* monoclinic Mo₂WRu₄Co in C2/m, pressure: 5 GPa: r2SCAN lattice parameter a 7.517 Å, lattice parameter b 7.674 Å, c 5.347 Å, theoretical density 12.66 g/cm^3, mean nearest-neighbor separation 2.673 Å, shortest Ru–neighbor distance in the first coordination shell 2.673 Å
* MoPd4Pt4 in I4/mmm: r2SCAN electric field gradient Vzz at Mo -3.84 ×10²¹ V/m², η of the EFG at Mo 0.00, Mo NQCC (absolute value) 2.04 MHz, frequency of the uppermost Mo NQR line 0.613 MHz, electric field gradient Vzz at Pd 4.77 ×10²¹ V/m², η of the EFG at Pd 0.35